AlLaCa (C2/m) / DFT (r2SCAN) / formation energy per atom: -0.26 eV per atom
Cu2Ge (I4/mmm) / DFT (r2SCAN) / ρλ along the worst axis: 10.8 ×10⁻¹⁶ Ω m²
Sr2GeSbAs (P21/m) / r2SCAN+rVV10 / formation energy per atom: -0.90 eV per atom
FeMn<sub>2</sub>B<sub>2</sub> (Cmmm) / DFT (r2SCAN) / d ln M/d ln V: 1.14 / K: 212 GPa
Ta<sub>3</sub>Se<sub>2</sub> (I4/mmm) / the bands' velocities (r2SCAN, with PBEsol's spin-orbit correction) / r2SCAN plasma frequency: 3.94 eV
C<sub>14</sub>H<sub>9</sub>ClN<sub>4</sub>O<sub>5</sub>S (P-1) / r2SCAN+rVV10 / convex hull distance ΔE<sub>hull</sub>: 424 meV per atom / energy of cohesion: 5.02 eV per atom / theoretical density: 1.74 g/cm3
amorphous C<sub>5</sub>H<sub>20</sub>Si<sub>75</sub> (density 2.280 g/cm³) / r2SCAN+rVV10 (remark: a learned potential made the glass; the alloy has partly unmixed) / minimum thermal conductivity at 300 K (Cahill-Pohl model): 1.1 W/(m K) / Cahill-Pohl minimum thermal conductivity at high temperature: 1.4 W/(m K) / longitudinal elastic wave speed: 7.50 km/s / v<sub>T</sub>: 4.26 km/s
Ga<sub>2</sub>Zn<sub>2</sub>YLa (P3m1) / DFT (r2SCAN) / ratio of absorption cross-section to particle volume for a small sphere suspended in water at wavelengths of 400 to 700 nm: 16 μm²/μm³ / ratio of absorption cross-section to particle volume for a small sphere suspended in water at wavelengths of 700 to 1350 nm: 4.1 μm²/μm³
C12H10ClN3O4 (P-1) / r2SCAN+rVV10 / nearest-neighbour bond length d(H–O): 0.97 Å / nearest-neighbour bond length d(H–N): 1.03 Å / nearest-neighbour bond length d(C–H): 1.08 Å / nearest-neighbour bond length d(O–N): 1.22 Å / nearest-neighbour bond length d(C–O): 1.23 Å / nearest-neighbour bond length d(C–N): 1.32 Å
EuNaAsS<sub>4</sub> (Ama2) / DFT (r2SCAN) / rate of change of the band gap with pressure: -17.0 meV/GPa / calculated band-gap deformation potential dE_g/d ln V: 0.55 eV / calculated hydrostatic deformation potential of the lowest direct gap (dE/d ln V): 0.53 eV / d ln M/d ln V: 0.04 / K: 32.1 GPa
ordered Mg<sub>0.125</sub>Zn<sub>0.875</sub>Se (F-43m) / ensemble Monte Carlo (on r2SCAN's valleys corrected by HSE06) / electron v<sub>avg</sub> from x = 0 to 50 nm under an applied field of 100 kV/cm: 3.23 10⁷ cm/s / electron drift velocity v<sub>d</sub> at E = 100 kV/cm: 1.02 10⁷ cm/s
Ga<sub>3</sub>Pt<sub>4</sub>ZrLa<sub>2</sub> (P-4m2) / DFT (r2SCAN) / average QTAIM charge of La: 1.62 e / average QTAIM charge of Zr: 1.55 e / average QTAIM charge of Pt: -1.41 e / average QTAIM charge of Ga: 0.28 e
Cd<sub>6</sub>ZnBa (P4/mmm), under biaxial strain of -1% in the (110) plane / DFT (r2SCAN) / lattice constant a: 4.708 Å / unit-cell parameter c: 9.188 Å / theoretical density: 7.153 g/cm3 / ⟨d<sub>NN</sub>⟩: 2.897 Å / shortest Zn–X distance (X in the first shell): 2.783 Å / longest Zn bond length in the first coordination shell: 2.783 Å
InAg<sub>3</sub>La<sub>4</sub> (R-3m) / DFT (r2SCAN) / C11: 77.4 GPa / C12: 45.2 GPa / C13: 35.8 GPa / C33: 87.6 GPa / C44: 13.9 GPa / C14: -7.3 GPa
Au4GeBi (F-43m) / DFT (r2SCAN) / N_5d(E<sub>F</sub>) of Au in states/(eV·Au atom): 0.078 / N_4s(E<sub>F</sub>) of Ge in states/(eV·Ge atom): 0.052 / N_4p(E<sub>F</sub>) of Ge in states/(eV·Ge atom): 0.64 / N_6s(E<sub>F</sub>) of Bi in states/(eV·Bi atom): 0.036 / N_6p(E<sub>F</sub>) of Bi in states/(eV·Bi atom): 0.62
Ga<sub>2</sub>SeS<sub>2</sub> (Imm2) / r2SCAN+D4 (remark: doubtful) / ε<sub>∞</sub> (isotropic average): 5.911 / orientationally averaged refractive index in the long-wavelength limit: 2.431